Within DFT-PBEsol, CoMoN2 (P63mc) is found to have a net magnetic moment μ of 0.21 μB/atom. C₇H₁₃Cl₃HgN₂ (Cc) was studied in r2SCAN+rVV10 shifted to the HSE06 gap, where its direct absorption edge (α = 1 μm⁻¹) equals 4.54 eV, its theoretical optical absorption onset relative to E_g equals 0.06 eV, its direct absorption edge (α = 10 μm⁻¹) equals 4.86 eV, its 589 nm absorption coefficient due to k-conserving transitions equals 0.00 per μm and its maximum theoretical PV efficiency for a 0.5-micrometer-thick absorber (direct absorption only) equals 0.0 %.